DFT results

Crystal, Symmetry, System, Functional, Remark, Result
nickel platinum selenide (NiPtSe4), No. 10, -, r2SCAN+rVV10, -, elastic stiffness constant C44 60.1 GPa; elastic stiffness constant C55 17.3 GPa; elastic stiffness constant C66 21.3 GPa; elastic stiffness constant C15 1.0 GPa; elastic stiffness constant C25 14.0 GPa; elastic stiffness constant C35 -14.2 GPa
Eu2OI2, No. 72, -, r2SCAN+rVV10, -, computed full band gap of the gapped spin channel 3.56 eV
GaTi5Se8, P1, -, r2SCAN, -, magnetization 0.15 T; spin polarization at the Fermi level 33 %
Cd2BiPS6, No. 36, -, LDA, -, electron effective mass m* 0.58 m_0
iron silicide (Fe3Si), No. 223, -, r2SCAN, -, imaginary dielectric function ε2 (interband only) at 0.5 eV 61; imaginary dielectric function ε2 (interband only) at 0.75 eV 35; imaginary dielectric function ε2 (interband only) at 1 eV 22; imaginary dielectric function ε2 (interband only) at 1.25 eV 21; imaginary dielectric function ε2 (interband only) at 1.5 eV 25; imaginary dielectric function ε2 (interband only) at 2 eV 28
Co-Cu-In compound CoCu4In, No. 216, (001) in-plane biaxial strain of +1.6%, r2SCAN+rVV10, "doubtful: the cells may be in different spin or electronic states, so their differences needn't come from the stated change", magnetic moment 0.33 μB per atom
Co-Ni compound Co3Ni4, No. 139, "(101)-oriented surface, top layer Ni, then Co, Ni, Co, Ni and Co", r2SCAN, -, local magnetic moment of the topmost Ni atoms 0.87 μ_B; local magnetic moment of the topmost Co atoms 2.07 μ_B
barium lead sulfide (BaPbS2), No. 38, -, r2SCAN+rVV10, -, effective hole mass mh* along the direction of largest mass 0.98 m_0; VB1–VB2 splitting at the VBM 0.28 eV; closest approach in energy of the top valence band to the next lower band around the VBM 0.15 eV; absolute VBM offset between spin channels 0.00 eV
YPd4Au, F-43m, -, r2SCAN, -, V/N 17.4 A^3/atom
lanthanum gallium aluminum nitride (La2GaAlN4), No. 82, (102)-oriented surface, r2SCAN, -, surface energy σ 1.21 J/m^2
SrTeSe2, Pmn21, -, r2SCAN+rVV10, -, V/N 31.4 A^3/atom
MgZn(SO4)2, No. 14, -, HSE06, -, computed smallest valence-to-conduction band separation at the same k-point 6.95 eV; computed E_gap with SO coupling 6.88 eV
lithium phosphide (Li3P11), No. 8, -, r2SCAN, -, ΔEf -0.33 eV atom⁻¹
francium americium fluoride (FrAm2F8), No. 12, -, r2SCAN, -, EFG tensor eigenvalue Vzz for Fr 4.69 ×10²¹ V/m²; (Vxx − Vyy)/Vzz at the Fr site 0.35
Mo-Rh-Pt compound Mo3Rh3Pt2, No. 47, -, r2SCAN, -, computed E_gap with SO coupling 0.00 eV
Mg2SeS, No. 156, -, r2SCAN, -, maximum Pockels coefficient r_max 1.52 pm/V; maximum n³r 12.4 pm/V; maximum n³r/ε with ε along the applied field 1.78 pm/V
potassium gold germanide (KAuGe2), No. 123, -, PBEsol, -, frequency of the lowest Γ-point optical mode (negative values denote imaginary frequencies) -70.01 cm-1
Ba-Pd-Ga compound BaPd3Ga4, No. 123, -, HSE06, -, electronic DOS in a window of about ±0.4 eV centered on the Fermi energy 0.359 states/eV per atom
Fe-Rh-Cu compound Fe2Rh3Cu, No. 123, -, r2SCAN, -, EFG tensor eigenvalue Vzz for Fe 1.33 ×10²¹ V/m²; (Vxx − Vyy)/Vzz at the Fe site 0.00; EFG tensor eigenvalue Vzz for Cu 1.49 ×10²¹ V/m²; (Vxx − Vyy)/Vzz at the Cu site 0.00; modulus of the copper nuclear quadrupole coupling e²Qq/h 7.90 MHz; highest pure quadrupole resonance frequency of copper 3.95 MHz
tetragonal spinel LiZnNbO4, No. 95, "(110)-oriented surface, top layer a half-occupied layer of Zn, then Li2O2, from the bulk band edges", r2SCAN, -, surface electron affinity 3.32 eV
C16H32CuN14O6, P-1, -, HSE06, -, computed smallest valence-to-conduction band separation at the same k-point 4.17 eV
lutetium tantalum oxide (LuTaO4), No. 88, "magnesium replacing lutetium, at the chemical potential limit most favorable to the defect", r2SCAN with HSE06 band edges, -, formation energy in the +1 charge state with the Fermi level at the valence band maximum 1.35 eV; formation energy in the -1 charge state with the Fermi level at the valence band maximum 3.37 eV
C16H22N2O20P4Zn3, P-1, -, r2SCAN+rVV10, -, conduction-band mass along the layers 30 m_0; electron density-of-states effective mass 10 m_0; conduction band effective density of states Nc at 300 K 8.3e+20 cm⁻³; ΔE to next CB 0.02 eV; hole effective mass 16 m_0; in-plane hole effective mass 18 m_0
YPdAl5, P4/mmm, -0.5% uniaxial strain along [100], LDA, -, electronic DOS in a window of about ±0.2 eV centered on the Fermi energy 0.320 states/eV per atom